{"compound": "Ba6AuIn2N", "space_group": "P21/c", "method": "r²SCAN", "EFG tensor eigenvalue Vzz for In [×10²¹ V/m²]": -2.65, "asymmetry parameter η of the In EFG tensor": 0.90, "In quadrupolar coupling constant CQ (absolute value) [MHz]": 49.4, "highest-frequency In NQR line [MHz]": 7.67, "EFG tensor eigenvalue Vzz for N [×10²¹ V/m²]": -0.42, "asymmetry parameter η of the N EFG tensor": 0.22}
{"compound": "TlTaSBr4", "space_group": "C2", "method": "r2SCAN+rVV10", "EFG tensor eigenvalue Vzz for Tl [×10²¹ V/m²]": 3.62, "asymmetry parameter η of the Tl EFG tensor": 0.45, "EFG tensor eigenvalue Vzz for Ta [×10²¹ V/m²]": 1.94, "asymmetry parameter η of the Ta EFG tensor": 0.01, "Ta quadrupolar coupling constant CQ (absolute value) [MHz]": 149, "highest-frequency Ta NQR line [MHz]": 31.9}
{"compound": "YbV(AsO4)2", "space_group": "C2/m", "method": "r2SCAN+U", "EFG tensor eigenvalue Vzz for V [×10²¹ V/m²]": 5.92, "asymmetry parameter η of the V EFG tensor": 0.51, "V quadrupolar coupling constant CQ (absolute value) [MHz]": 7.45, "highest-frequency V NQR line [MHz]": 1.55, "EFG tensor eigenvalue Vzz for As [×10²¹ V/m²]": -4.79, "asymmetry parameter η of the As EFG tensor": 0.01}
{"compound": "Hf2FeAl3", "space_group": "P6_3/mmc", "method": "r²SCAN", "EFG tensor eigenvalue Vzz for Hf [×10²¹ V/m²]": -1.21, "asymmetry parameter η of the Hf EFG tensor": 0.82, "Hf quadrupolar coupling constant CQ (absolute value) [MHz]": 98.6, "highest-frequency Hf NQR line [MHz]": 19.6, "EFG tensor eigenvalue Vzz for Fe [×10²¹ V/m²]": 1.73, "asymmetry parameter η of the Fe EFG tensor": 0.67}
{"compound": "Mg2HfIn", "space_group": "P4/mmm", "method": "r²SCAN", "EFG tensor eigenvalue Vzz for Mg [×10²¹ V/m²]": 1.52, "asymmetry parameter η of the Mg EFG tensor": 0.51, "Mg quadrupolar coupling constant CQ (absolute value) [MHz]": 7.31, "highest-frequency Mg NQR line [MHz]": 2.10, "EFG tensor eigenvalue Vzz for Hf [×10²¹ V/m²]": 3.00, "asymmetry parameter η of the Hf EFG tensor": 0.00}
{"compound": "ScHf2Fe4Si4", "space_group": "C2/m", "method": "r²SCAN", "EFG tensor eigenvalue Vzz for Sc [×10²¹ V/m²]": -1.74, "asymmetry parameter η of the Sc EFG tensor": 0.70, "Sc quadrupolar coupling constant CQ (absolute value) [MHz]": 9.27, "highest-frequency Sc NQR line [MHz]": 1.88, "EFG tensor eigenvalue Vzz for Hf [×10²¹ V/m²]": -15.2, "asymmetry parameter η of the Hf EFG tensor": 0.37}
{"compound": "Mn3GeN", "space_group": "Cmcm", "method": "r²SCAN", "EFG tensor eigenvalue Vzz for Ge [×10²¹ V/m²]": 10.8, "asymmetry parameter η of the Ge EFG tensor": 0.77, "Ge quadrupolar coupling constant CQ (absolute value) [MHz]": 51.1, "highest-frequency Ge NQR line [MHz]": 8.08, "EFG tensor eigenvalue Vzz for N [×10²¹ V/m²]": -0.95, "asymmetry parameter η of the N EFG tensor": 0.52}
{"compound": "C9H14AgN5S3", "space_group": "P6_3/m", "method": "r2SCAN+rVV10", "EFG tensor eigenvalue Vzz for Ag [×10²¹ V/m²]": -2.35, "asymmetry parameter η of the Ag EFG tensor": 0.00, "EFG tensor eigenvalue Vzz for S [×10²¹ V/m²]": 20.7, "asymmetry parameter η of the S EFG tensor": 0.02, "S quadrupolar coupling constant CQ (absolute value) [MHz]": 34.7, "highest-frequency S NQR line [MHz]": 17.3}
{"compound": "Ba2Sc2Bi2As", "space_group": "I4/mmm", "method": "r2SCAN+rVV10", "EFG tensor eigenvalue Vzz for As [×10²¹ V/m²]": 6.02, "asymmetry parameter η of the As EFG tensor": 0.00, "As quadrupolar coupling constant CQ (absolute value) [MHz]": 45.3, "highest-frequency As NQR line [MHz]": 22.6}
{"compound": "In2Ga3Bi2", "space_group": "C2/m", "method": "r2SCAN+rVV10", "EFG tensor eigenvalue Vzz for In [×10²¹ V/m²]": -5.03, "asymmetry parameter η of the In EFG tensor": 0.88, "In quadrupolar coupling constant CQ (absolute value) [MHz]": 93.9, "highest-frequency In NQR line [MHz]": 14.6, "EFG tensor eigenvalue Vzz for Bi [×10²¹ V/m²]": -18.2, "asymmetry parameter η of the Bi EFG tensor": 0.61}
{"compound": "Cr3GeN", "space_group": "Cmcm", "method": "r²SCAN", "EFG tensor eigenvalue Vzz for Ge [×10²¹ V/m²]": 9.17, "asymmetry parameter η of the Ge EFG tensor": 0.31, "Ge quadrupolar coupling constant CQ (absolute value) [MHz]": 43.5, "highest-frequency Ge NQR line [MHz]": 7.19, "EFG tensor eigenvalue Vzz for N [×10²¹ V/m²]": -1.19, "asymmetry parameter η of the N EFG tensor": 0.03}
{"compound": "LaNi6Ge4", "space_group": "P-6m2", "method": "r²SCAN", "EFG tensor eigenvalue Vzz for La [×10²¹ V/m²]": -3.67, "asymmetry parameter η of the La EFG tensor": 0.00, "La quadrupolar coupling constant CQ (absolute value) [MHz]": 18.3, "highest-frequency La NQR line [MHz]": 3.91}
{"compound": "Cs3(BF4)F2", "space_group": "Cmc2_1", "method": "r²SCAN", "EFG tensor eigenvalue Vzz for B [×10²¹ V/m²]": -0.058, "asymmetry parameter η of the B EFG tensor": 0.66, "B quadrupolar coupling constant CQ (absolute value) [MHz]": 0.056, "highest-frequency B NQR line [MHz]": 0.030}
{"compound": "CaYAg6", "space_group": "C2/m", "method": "r²SCAN", "EFG tensor eigenvalue Vzz for Ca [×10²¹ V/m²]": 0.90, "asymmetry parameter η of the Ca EFG tensor": 0.70, "Ca quadrupolar coupling constant CQ (absolute value) [MHz]": 0.885, "highest-frequency Ca NQR line [MHz]": 0.180, "EFG tensor eigenvalue Vzz for Y [×10²¹ V/m²]": 2.57, "asymmetry parameter η of the Y EFG tensor": 0.60}
{"compound": "WCo5Al4", "space_group": "P4/mmm", "method": "r²SCAN", "EFG tensor eigenvalue Vzz for W [×10²¹ V/m²]": 10.7, "asymmetry parameter η of the W EFG tensor": 0.00}
{"compound": "Ta3Nb4V", "space_group": "P4/mmm", "method": "r²SCAN", "EFG tensor eigenvalue Vzz for V [×10²¹ V/m²]": -0.37, "asymmetry parameter η of the V EFG tensor": 0.00, "V quadrupolar coupling constant CQ (absolute value) [MHz]": 0.465, "highest-frequency V NQR line [MHz]": 0.100}
{"compound": "C18H12O6Si", "space_group": "P-1", "method": "r2SCAN+rVV10", "EFG tensor eigenvalue Vzz for Si [×10²¹ V/m²]": -2.11, "asymmetry parameter η of the Si EFG tensor": 0.59}
{"compound": "Cm2O2(CN2)", "space_group": "P-3m1", "method": "r²SCAN", "EFG tensor eigenvalue Vzz for C [×10²¹ V/m²]": -4.10, "asymmetry parameter η of the C EFG tensor": 0.00, "EFG tensor eigenvalue Vzz for O [×10²¹ V/m²]": -0.52, "asymmetry parameter η of the O EFG tensor": 0.06, "O quadrupolar coupling constant CQ (absolute value) [MHz]": 0.324, "highest-frequency O NQR line [MHz]": 0.097}
{"compound": "Sr2Ni16Ga", "space_group": "R3m", "method": "r²SCAN", "EFG tensor eigenvalue Vzz for Ga [×10²¹ V/m²]": 0.35, "asymmetry parameter η of the Ga EFG tensor": 0.00, "Ga quadrupolar coupling constant CQ (absolute value) [MHz]": 1.46, "highest-frequency Ga NQR line [MHz]": 0.732}
{"compound": "BaRh6Ga12", "space_group": "R-3m", "method": "r²SCAN", "EFG tensor eigenvalue Vzz for Ba [×10²¹ V/m²]": 2.29, "asymmetry parameter η of the Ba EFG tensor": 0.00, "Ba quadrupolar coupling constant CQ (absolute value) [MHz]": 13.1, "highest-frequency Ba NQR line [MHz]": 6.53, "EFG tensor eigenvalue Vzz for Rh [×10²¹ V/m²]": -2.51, "asymmetry parameter η of the Rh EFG tensor": 0.67}
{"compound": "K2IrCuH6", "space_group": "P-3m1", "method": "r²SCAN", "EFG tensor eigenvalue Vzz for K [×10²¹ V/m²]": 2.36, "asymmetry parameter η of the K EFG tensor": 0.00, "K quadrupolar coupling constant CQ (absolute value) [MHz]": 3.45, "highest-frequency K NQR line [MHz]": 1.72, "EFG tensor eigenvalue Vzz for Cu [×10²¹ V/m²]": -10.6, "asymmetry parameter η of the Cu EFG tensor": 0.00}
{"compound": "RhVSe4", "space_group": "Cm", "method": "r2SCAN+rVV10", "EFG tensor eigenvalue Vzz for Rh [×10²¹ V/m²]": 3.27, "asymmetry parameter η of the Rh EFG tensor": 0.27, "EFG tensor eigenvalue Vzz for V [×10²¹ V/m²]": -5.14, "asymmetry parameter η of the V EFG tensor": 0.64, "V quadrupolar coupling constant CQ (absolute value) [MHz]": 6.47, "highest-frequency V NQR line [MHz]": 1.32}
{"compound": "ScPd4In3", "space_group": "I4/mmm", "method": "r²SCAN", "EFG tensor eigenvalue Vzz for Sc [×10²¹ V/m²]": 0.49, "asymmetry parameter η of the Sc EFG tensor": 0.00, "Sc quadrupolar coupling constant CQ (absolute value) [MHz]": 2.59, "highest-frequency Sc NQR line [MHz]": 0.555, "EFG tensor eigenvalue Vzz for Pd [×10²¹ V/m²]": 2.24, "asymmetry parameter η of the Pd EFG tensor": 0.04}
{"compound": "C2H8N4O4Se", "space_group": "P-1", "method": "r2SCAN+rVV10", "EFG tensor eigenvalue Vzz for Se [×10²¹ V/m²]": -38.9, "asymmetry parameter η of the Se EFG tensor": 0.37}
{"compound": "CoNi6Zn3", "space_group": "P2_1/m", "method": "r²SCAN", "EFG tensor eigenvalue Vzz for Co [×10²¹ V/m²]": 1.11, "asymmetry parameter η of the Co EFG tensor": 0.79, "Co quadrupolar coupling constant CQ (absolute value) [MHz]": 11.3, "highest-frequency Co NQR line [MHz]": 2.25}
{"compound": "La4SnSb2", "space_group": "I-42d", "method": "r2SCAN+rVV10", "EFG tensor eigenvalue Vzz for La [×10²¹ V/m²]": -5.64, "asymmetry parameter η of the La EFG tensor": 0.31, "La quadrupolar coupling constant CQ (absolute value) [MHz]": 28.1, "highest-frequency La NQR line [MHz]": 5.96, "EFG tensor eigenvalue Vzz for Sn [×10²¹ V/m²]": 3.56, "asymmetry parameter η of the Sn EFG tensor": 0.00}
{"compound": "Ti5Rh6Ge", "space_group": "P2/m", "method": "r²SCAN", "EFG tensor eigenvalue Vzz for Ge [×10²¹ V/m²]": 3.27, "asymmetry parameter η of the Ge EFG tensor": 0.56, "Ge quadrupolar coupling constant CQ (absolute value) [MHz]": 15.5, "highest-frequency Ge NQR line [MHz]": 2.52}
{"compound": "Y3RhIn5", "space_group": "P-62m", "method": "r²SCAN", "EFG tensor eigenvalue Vzz for Y [×10²¹ V/m²]": 2.71, "asymmetry parameter η of the Y EFG tensor": 0.65, "EFG tensor eigenvalue Vzz for Rh [×10²¹ V/m²]": 0.47, "asymmetry parameter η of the Rh EFG tensor": 0.00}
{"compound": "Fe2CoAlC", "space_group": "P4/mmm", "method": "r²SCAN", "EFG tensor eigenvalue Vzz for Al [×10²¹ V/m²]": 0.48, "asymmetry parameter η of the Al EFG tensor": 0.67, "Al quadrupolar coupling constant CQ (absolute value) [MHz]": 1.72, "highest-frequency Al NQR line [MHz]": 0.480, "EFG tensor eigenvalue Vzz for C [×10²¹ V/m²]": 0.33, "asymmetry parameter η of the C EFG tensor": 0.73}
{"compound": "La2Rh4Sn3Bi", "space_group": "P-4m2", "method": "r²SCAN", "EFG tensor eigenvalue Vzz for La [×10²¹ V/m²]": 4.25, "asymmetry parameter η of the La EFG tensor": 0.66, "La quadrupolar coupling constant CQ (absolute value) [MHz]": 21.2, "highest-frequency La NQR line [MHz]": 4.33, "EFG tensor eigenvalue Vzz for Bi [×10²¹ V/m²]": -32.7, "asymmetry parameter η of the Bi EFG tensor": 0.00}
{"compound": "VAl13", "space_group": "C2/m", "method": "r²SCAN", "EFG tensor eigenvalue Vzz for V [×10²¹ V/m²]": 0.90, "asymmetry parameter η of the V EFG tensor": 0.89, "V quadrupolar coupling constant CQ (absolute value) [MHz]": 1.13, "highest-frequency V NQR line [MHz]": 0.222}
{"compound": "Ni13Ga2", "space_group": "P-1", "method": "r²SCAN", "EFG tensor eigenvalue Vzz for Ga [×10²¹ V/m²]": 2.03, "asymmetry parameter η of the Ga EFG tensor": 0.45, "Ga quadrupolar coupling constant CQ (absolute value) [MHz]": 8.40, "highest-frequency Ga NQR line [MHz]": 4.34}